DFT results

Task: estimate the r2SCAN+rVV10 with HSE06 band edges result for CsAu(110) (Pm-3m)/CdS(11-20) (P63mc).
Answer: valence offset (film less substrate) 1.46 eV and conduction offset (film less substrate) 0.33 eV